Calculated properties

[harmonic phonons in HSE06 (as a correction to r2SCAN's)] argutite (germanium dioxide) (GeO2), element: Ge: high-to-low edge ratio of the lowest-lying vibrational band gap with the HSE06 hybrid functional (1 for a gapless spectrum) = 1.03, harmonic ZPVE at the HSE06 level = 85.4 meV per atom, phonon entropy at 298 K calculated with the HSE06 hybrid functional = 39.9 J/(mol K), isochoric phonon heat capacity at 298 K (harmonic, HSE06 hybrid functional) = 50.1 J/(mol K), HSE06 Ge-projected mean phonon frequency = 291 1/cm, HSE06-calculated mean force constant of the germanium sublattice = 447 N/m [measured: standard entropy 39.71 J/(mol K) (crII, 298.15 K), heat capacity 50.166 J/(mol K) (tetragonal, 298 K)]
[harmonic phonons in HSE06 (as a correction to r2SCAN's)] scheelite-type scandium vanadate (ScVO4) (I4_1/a), element: O: high-to-low edge ratio of the lowest-lying vibrational band gap with the HSE06 hybrid functional (1 for a gapless spectrum) = 1.3, harmonic ZPVE at the HSE06 level = 75.6 meV per atom, phonon entropy at 298 K calculated with the HSE06 hybrid functional = 100.8 J/(mol K), isochoric phonon heat capacity at 298 K (harmonic, HSE06 hybrid functional) = 108.0 J/(mol K), O-projected mean phonon frequency ⟨ω⟩ from HSE06 = 453 1/cm, HSE06-calculated mean force constant of the oxygen sublattice = 244 N/m
[harmonic phonons in HSE06 (as a correction to r2SCAN's)] CuSrBS4 (I4/mcm), element: Cu: high-to-low edge ratio of the lowest-lying vibrational band gap with the HSE06 hybrid functional (1 for a gapless spectrum) = 1.07, harmonic ZPVE at the HSE06 level = 52.5 meV per atom, phonon entropy at 298 K calculated with the HSE06 hybrid functional = 183.4 J/(mol K), isochoric phonon heat capacity at 298 K (harmonic, HSE06 hybrid functional) = 144.9 J/(mol K), HSE06 Cu-projected mean phonon frequency = 210 1/cm, HSE06-calculated mean force constant of the copper sublattice = 231 N/m